DFT results

compound  space group  functional  result
Ti3MgN4  R-3m  r²SCAN  volume of the conventional unit cell (hexagonal axes) 230.6 Å³; number of atoms in the cell 24
MgNi3Pd4  P4/mmm  GGA-PBEsol  unit-cell volume 211.0 Å³; number of formula units Z 2
K2MnF8  Pnma  r²SCAN+rVV10  cell volume (Z = 4) 566.3 Å³
ZrTi3O  Pm-3m  MACE-MPA-0 (machine-learned potential)  volume of the unit cell 76.30 Å³; number of formula units Z 1
Mg2InO4H3  P2_1/m  HSEsol  conventional cell volume 195.0 Å³; number of formula units Z 2
TiZrGe  I4/mmm  r²SCAN  unit cell volume 217.1 Å³; number of formula units Z 4
Cu6ScY  P4/mmm  optB88-vdW  cell volume V 123.0 Å³; number of formula units Z 1
Ir4As4Te3Se  R3  r²SCAN  unit-cell volume (hexagonal axes, 36 atoms) 699.0 Å³; volume per atom 19.42 Å³
CaPdAgSn  F-43m  r²SCAN  cell volume V (16 atoms) 322.7 Å³
silicon (Si)  C2/m  PET-OMat-S (machine-learned potential)  unit-cell volume (16 atoms) 339.8 Å³; volume per atom 21.24 Å³
ScLaO2Se  Cmcm  r²SCAN  cell volume (Z = 4) 362.2 Å³
RhFe8Mn7La8Ca8O48  P1  r²SCAN+U  unit-cell volume 910.4 Å³; number of atoms in the cell 80